First-principles data

| compound | space group | functional | unit-cell volume [Å³] | number of atoms in the cell |
|---|---|---|---|---|
| Te1 Ti2 | P63/mmc, #194 | optB86b-vdW | 119.2 | 6 |